Compound & Symmetry & Case & measured & Functional & Result \\
\hline
TiRhPdIn & F-43m & - & - & r²SCAN & In 5s orbital occupancy per atom 1.1; barycentre of the filled part of the In 5s band referenced to the Fermi energy -6.78 eV; In 5p orbital occupancy per atom 2.4; barycentre of the filled part of the In 5p band referenced to the Fermi energy -3.51 eV \\
ordered Sr0.5Ca0.5O & P-3m1 & - & - & HSE06+BSE & binding energy of the first direct exciton 0.588 eV; real part of the complex refractive index at 589 nm with excitonic effects 2.067 \\
VFe3Si2(11-2) & C2/m & - & - & r²SCAN & work function φ 4.67 eV \\
GaSe2 & P-1 & - & - & r2SCAN+rVV10 and r2SCAN & band center of the strongest IR absorption 187 cm-1; absolute infrared intensity of the most intense band 184 km/mol; sum of infrared (IR) band intensities 461 km/mol; highest polar LO phonon frequency 308 cm-1 \\
Ti3Mn2Co & P4/mmm & - & - & r²SCAN & plasma energy ħω_p 4.21 eV; rms Fermi velocity ⟨v_F²⟩^(1/2) 3.92 ×10⁵ m/s; figure of merit ρ0λ 12.0 ×10⁻¹⁶ Ω m²; smallest principal plasma frequency 3.35 eV; max. plasma freq. 4.58 eV; ρ0λ along the best axis 9.90 ×10⁻¹⁶ Ω m² \\
orthorhombic InVO4 & - & - & bulk modulus 69 GPa (CrVO4-type) & revTPSS & bulk modulus B0 78 GPa \\
Ba4Ag & Pm-3m & - & - & r²SCAN & enthalpy of formation -0.07 eV/atom \\
PoO2 & Fm-3m & O vacancy, in the growth that favours it most & - & r2SCAN with HSE06 band edges & formation energy for EF in the middle of the band gap -0.23 eV \\